{"compound": "Pb3Sn2Se4Te", "space_group": "R3m", "method": "DFT-PBEsol", "G_H [GPa]": 30.19, "Young's modulus (Voigt–Reuss–Hill average) [GPa]": 75.88, "single-crystal elastic constant C11 [GPa]": 90.57, "single-crystal elastic constant C12 [GPa]": 25.18, "single-crystal elastic constant C13 [GPa]": 40.41, "single-crystal elastic constant C33 [GPa]": 74.62}